Simulation summary

compound; symmetry; system; method; remark; result
trigonal CaMg2N2; P-3m1, #164; electron self-trapping; DFT (r2SCAN); no self-trapped carrier was found; self-trapping energy 0.00 eV
rhombohedral Ag3BO3; R-3c, #167; self-localized hole; DFT (r2SCAN); no self-trapped carrier was found; self-trapping energy 0.00 eV
rhombohedral Mg3V2O8; R-3m, #166; self-localized hole; DFT (r2SCAN); -; "self-trapping energy 0.52 eV; trap level above the valence band edge 1.69 eV; distortion energy E_dist 1.17 eV"
triclinic Sn(IO3)4; P-1, #2; self-localized hole; r2SCAN+rVV10; -; "self-trapping energy 0.45 eV; trap level above the valence band edge 1.68 eV; distortion energy E_dist 1.23 eV"